| crystal | space group | functional | remark | net magnetisation per formula unit [μ_B] |
|---|---|---|---|---|
| FeCoIn | I4mm, no. 107 | DFT (r2SCAN) | another spin order may be lower | 4.62 |
| nickel selenate | Cmcm, no. 63 | r²SCAN+U | - | 0.00 |